Simulation summary

Calculations on ThMgNi4 in F-43m with DFT (r2SCAN) yield an E_p,mid/E_p,max of the three principal plasma energies of 1, a flat-surface solar absorptance of 42 %, a T_vis (daylight, 10 nm thick film) of 23 %, a LSPR quality factor −ε′/ε″ (λ = 633 nm) of 0.00, an optical reflectivity at a wavelength of 633 nm of 54 % and a polarization-dependent reflectance difference (633 nm) of 0 points.
With hybrid DFT (HSE06), we obtain for Y8PdTe4Se3 in R-3m a calculated band gap including spin-orbit coupling of 0.00 eV.